DFT results

PBEsol gives orthorhombic Be<sub>3</sub>SO<sub>2</sub> [Cmc2<sub>1</sub>] a conventional cell volume of 215.3 Å³ and a number of formula units Z of 4.

MACE-MPA-0 (machine-learned potential) predicts that Mg2SnO4 [Pbam] has a conventional cell volume of 161.6 Å³ and a number of formula units Z of 2.

PET-MAD-S 1.6 (machine-learned potential) gives ScGe [Fm-3m] a conventional cell volume (8 atoms) of 168.8 Å³.

r2SCAN predicts that Mn4Rh3Te4 [I-42m] has a conventional cell volume (Z = 2) of 448.6 Å³.

r2SCAN predicts that rhombohedral Ru<sub>6</sub>WTi<sub>7</sub> [R-3] has a conventional cell volume (hexagonal axes) of 612.8 Å³ and a number of formula units Z of 3.

r2SCAN gives cubic Os<sub>4</sub>Co<sub>3</sub>KO<sub>12</sub> [Im-3] a conventional cell volume (Z = 2) of 418.0 Å³.

PET-OMAD-S (machine-learned potential) gives orthorhombic Zr<sub>3</sub>WC<sub>4</sub> [Amm2] a conventional cell volume of 241.5 Å³, a number of formula units Z of 2 and a volume per atom of 15.09 Å³.

r2SCAN gives tetragonal Fe<sub>3</sub>Ge [I4/mmm] a conventional cell volume of 98.56 Å³ and a number of atoms in the cell of 8.

HSE06 gives cubic GaAgRb<sub>2</sub>F<sub>6</sub> [Fm-3m] a conventional cell volume (Z = 4) of 658.8 Å³.

PBEsol gives hexagonal Ti<sub>2</sub>Sb [P6<sub>3</sub>/mmc] a conventional cell volume (Z = 2) of 105.4 Å³.

r²SCAN-L gives cubic SnSrSe<sub>3</sub> [Pm-3m] a conventional cell volume of 147.7 Å³ and a number of atoms in the cell of 5.

vdW-DF3-opt2 predicts that rhombohedral CrTiC<sub>2</sub> [R3m] has a conventional cell volume (hexagonal axes, 12 atoms) of 110.0 Å³.